{"formula": "Th2Au", "sg": "I4/mcm, tetragonal", "xc": "DFT-r2SCAN", "density of states at the Fermi level [per eV per atom]": 1.14}
{"formula": "Mn2Pd6B", "sg": "P4/mmm", "xc": "DFT-r2SCAN", "density of states at the Fermi level [per eV per atom]": 0.20}
{"formula": "WMo8", "sg": "I4/mmm, tetragonal", "xc": "DFT-r2SCAN", "density of states at the Fermi level [per eV per atom]": 0.56}
{"formula": "Mn7Al12", "sg": "P-1, triclinic", "xc": "DFT-r2SCAN", "density of states at the Fermi level [per eV per atom]": 0.47}
{"formula": "Sc11Mg9Rh4", "sg": "Cmmm, orthorhombic", "xc": "DFT-r2SCAN", "density of states at the Fermi level [per eV per atom]": 0.79}
{"formula": "CoRh2Ga4", "sg": "R-3m, rhombohedral", "xc": "DFT-r2SCAN", "density of states at the Fermi level [per eV per atom]": 0.47}
{"formula": "Y7Ir3", "sg": "P63mc, hexagonal", "xc": "DFT-r2SCAN", "density of states at the Fermi level [per eV per atom]": 0.58}
{"formula": "Sr2CuO4", "sg": "I4/mmm", "xc": "DFT-r2SCAN", "density of states at the Fermi level [per eV per atom]": 0.18}
{"formula": "Na2MnScTe4", "sg": "P2/m, monoclinic", "xc": "r²SCAN+rVV10", "density of states at the Fermi level [per eV per atom]": 0.27}
{"formula": "Y5Rh2Bi", "sg": "I4/mcm, tetragonal", "xc": "DFT-r2SCAN", "density of states at the Fermi level [per eV per atom]": 0.80}
{"formula": "BaMn3Ge2", "sg": "P63/mmc, hexagonal", "xc": "DFT-r2SCAN", "density of states at the Fermi level [per eV per atom]": 0.34}
{"formula": "Y3Ni2Ge7", "sg": "Cmmm, orthorhombic", "xc": "DFT-r2SCAN", "density of states at the Fermi level [per eV per atom]": 0.29}
{"formula": "CoRh2Pt8", "sg": "C2/m, monoclinic", "xc": "DFT-r2SCAN", "density of states at the Fermi level [per eV per atom]": 1.17}
{"formula": "Pd3AgTe", "sg": "P21/m", "xc": "DFT-r2SCAN", "density of states at the Fermi level [per eV per atom]": 0.35}
{"formula": "Ba3Mg2", "sg": "P-3m1, trigonal", "xc": "DFT-r2SCAN", "density of states at the Fermi level [per eV per atom]": 1.01}
{"formula": "La5NSe4", "sg": "I4/mmm", "xc": "r²SCAN+rVV10", "density of states at the Fermi level [per eV per atom]": 0.46}
{"formula": "PdTi2Se6", "sg": "C2/m, monoclinic", "xc": "r²SCAN+rVV10", "density of states at the Fermi level [per eV per atom]": 0.26}
{"formula": "TaFe2Pd8", "sg": "C2/m", "xc": "DFT-r2SCAN", "density of states at the Fermi level [per eV per atom]": 0.54}
{"formula": "Cr3RhN", "sg": "Pm-3m, cubic", "xc": "DFT-r2SCAN", "density of states at the Fermi level [per eV per atom]": 0.74}
{"formula": "Cu8AuAl2", "sg": "C2/m, monoclinic", "xc": "DFT-r2SCAN", "density of states at the Fermi level [per eV per atom]": 0.29}
{"formula": "YScPt2Ga2", "sg": "P-3m1, trigonal", "xc": "DFT-r2SCAN", "density of states at the Fermi level [per eV per atom]": 0.45}
{"formula": "Ti2Ni3Sn2", "sg": "R3m, rhombohedral", "xc": "DFT-r2SCAN", "density of states at the Fermi level [per eV per atom]": 0.49}
{"formula": "LaPd2Ge2", "sg": "I4/mmm, tetragonal", "xc": "DFT-r2SCAN", "density of states at the Fermi level [per eV per atom]": 0.52}
{"formula": "Ba3Rh2Hg2", "sg": "C2/m, monoclinic", "xc": "DFT-r2SCAN", "density of states at the Fermi level [per eV per atom]": 0.76}
{"formula": "PdTe", "sg": "R-3m", "xc": "r²SCAN+rVV10", "density of states at the Fermi level [per eV per atom]": 0.49}
{"formula": "NpPuS3", "sg": "Pnma, orthorhombic", "xc": "DFT-r2SCAN", "density of states at the Fermi level [per eV per atom]": 0.060}
{"formula": "LaCe2PbSn6", "sg": "Cmmm, orthorhombic", "xc": "DFT-r2SCAN", "density of states at the Fermi level [per eV per atom]": 0.53}
{"formula": "La8CoNiRu2", "sg": "P2/m", "xc": "DFT-r2SCAN", "density of states at the Fermi level [per eV per atom]": 0.71}
{"formula": "Bi3Ir3O11", "sg": "Pn-3", "xc": "DFT-r2SCAN", "density of states at the Fermi level [per eV per atom]": 0.20}
{"formula": "Ti4NbPd3", "sg": "P4/mmm", "xc": "DFT-r2SCAN", "density of states at the Fermi level [per eV per atom]": 0.79}
{"formula": "Ti3NbGa2N2", "sg": "P3m1", "xc": "DFT-r2SCAN", "density of states at the Fermi level [per eV per atom]": 0.48}
{"formula": "BaCuF6", "sg": "R-3m, rhombohedral", "xc": "DFT-r2SCAN", "density of states at the Fermi level [per eV per atom]": 0.56}